Calculated properties

crystal & symmetry & method & unit cell volume [Å³] & number of formula units Z \\
\hline
AlRe8TiZr2 & P3m1 & r2SCAN & 199.8 & 1 \\